First-principles data

## NbAu in Cmme
PBEsol+DMFT results
electronic heat capacity coefficient γ: 2.962 mJ/(mol K²)

## Hf1 Pt1 S6 V1 in P312, trigonal
PBEsol+DMFT results
electronic heat capacity coefficient γ: 56.745 mJ/(mol K²)

## Al8 Fe1 Rh2, (001)-oriented film, slab thickness of about 11 Å, indexed in the ordered cell, Al atoms nearest the surface replaced with Si
PBEsol+DMFT results
electronic heat capacity coefficient γ: 25.93 mJ/(mol K²)

## Al2 Pd1 Pt1 Y4 in Pmm2, orthorhombic, 1/1 superlattice
PBEsol+DMFT results
electronic heat capacity coefficient γ: 19.848 mJ/(mol K²)

## beta-MoB2 in R-3m
PBEsol+DMFT results
electronic heat capacity coefficient γ: 2.382 mJ/(mol K²)
experimental value: MoB2 (phase not stated): Sommerfeld coefficient 3.39 mJ/(mol K²)

## Co4 Fe1 Sn5 in P4/mmm, tetragonal, in the FeCo4Ga5 lattice
PBEsol+DMFT results
electronic heat capacity coefficient γ: 22.31 mJ/(mol K²)

## VFe4Pd in F-43m, on the lattice of NbFe4Pd
PBEsol+DMFT results
electronic heat capacity coefficient γ: 193.14 mJ/(mol K²)

## Cr1 Lu1 O4 in C2/c, monoclinic, in the LuMoO4 lattice
PBEsol+DMFT results
electronic heat capacity coefficient γ: 26.352 mJ/(mol K²)

## Sc3RhCo2 in P4/mmm, (101) surface, 5.9 Å film
PBEsol+DMFT results
electronic heat capacity coefficient γ: 18.132 mJ/(mol K²)

## Ni2 Pd1 Pt1 Si2 in P4mm, tetragonal
PBEsol+DMFT results
electronic heat capacity coefficient γ: 2.076 mJ/(mol K²)

## Al3 Fe1 Ti2(10-10) slab in P63/mmc, hexagonal, 8.7 Å thick
PBEsol+DMFT results
electronic heat capacity coefficient γ: 26.784 mJ/(mol K²)

## Co2 Cu1 O4 Pt1 in P2/c, monoclinic, 2/2 superlattice
PBEsol+DMFT results
electronic heat capacity coefficient γ: 3.792 mJ/(mol K²)